DFT results

r²SCAN run on C40 titanium disilicide (No. 180), He at an interstitial site finished: binding energy of one added He atom = -3.44 eV, volume that one added He atom takes up = 8.2 Å³, change of the cell's net moment with one He atom added = 0.00 μB
r²SCAN run on Co2Mn (No. 164), He at an interstitial site finished: binding energy of one added He atom = -4.45 eV, volume that one added He atom takes up = 9.2 Å³, change of the cell's net moment with one He atom added = 0.65 μB
r²SCAN run on AsLaNiO (No. 129), He at an interstitial site finished: binding energy of one added He atom = -1.37 eV, volume that one added He atom takes up = 6.8 Å³, change of the cell's net moment with one He atom added = 0.00 μB
r²SCAN run on Ca3N4 (No. 2), He at an interstitial site (remark: in a cell of 28 atoms) finished: binding energy of one added He atom = -0.29 eV, volume that one added He atom takes up = 1.7 Å³